Calculated properties

Pb2(SO4)F2 (C2/m) by r2SCAN+rVV10 => unit cell volume 578.5 Å³, number of atoms in the cell 36, volume per atom 16.07 Å³
HfSiC2 (R3m) by SevenNet-l3i5 (machine-learned potential) => unit cell volume (hexagonal axes) 162.9 Å³, number of formula units Z 3
orthorhombic Bi2Ca (Cmcm) by DFT (r2SCAN) => unit cell volume (Z = 4) 374.2 Å³, volume per atom 31.18 Å³
tetragonal Al2Os (I4/mmm) by HSEsol => unit cell volume (Z = 2) 81.18 Å³
hexagonal Al5NiY3 (P-62m) by SevenNet-0 (machine-learned potential) => unit cell volume (9 atoms) 181.1 Å³, volume per atom 20.12 Å³
AlB2-type TaB2 (P6/mmm) by rev-vdW-DF2 => unit cell volume 27.48 Å³, number of atoms in the cell 3, volume per atom 9.160 Å³
Cs2VAt5 (Fmm2) by r2SCAN+rVV10 => unit cell volume 1606 Å³, number of atoms in the cell 32
triclinic AuSeH (P-1) by rVV10 (remark: doubtful: it relaxed to a cell whose proportions differ from the given one's by over 8%) => unit cell volume (6 atoms) 128.0 Å³, volume per atom 21.33 Å³
orthorhombic In2AgCuNi2 (Amm2) by DFT (PBEsol) => unit cell volume (12 atoms) 203.7 Å³
LiCdBS3 (P-6) by DFT (r2SCAN) => unit cell volume 358.4 Å³, number of formula units Z 3
orthorhombic UMn2CdO6 (Ibca) by r2SCAN+U => unit cell volume 1071 Å³, number of atoms in the cell 80
tetragonal SnZnLu6C2 (P4/mmm) by DFT (PBEsol) => unit cell volume (10 atoms) 205.8 Å³, volume per atom 20.58 Å³
monoclinic CsIBr6 (C2/m) by TM => unit cell volume (16 atoms) 617.2 Å³, volume per atom 38.57 Å³
trigonal AuB (P-3m1) by DFT (r2SCAN) => unit cell volume (4 atoms) 51.89 Å³
rhombohedral ThY2Si12O4 (R-3m) by DFT (r2SCAN) => unit cell volume (hexagonal axes, 57 atoms) 1052 Å³
tetragonal NbZrHfN3 (I4mm) by DFT (r2SCAN) => unit cell volume (12 atoms) 137.8 Å³